DFT results

| Crystal | Symmetry | Functional | Magnetization M [μB per atom] |
|---|---|---|---|
| Hg₂Zn₂(SO₄)₃ | C2 | r2SCAN+rVV10 | 0.0 |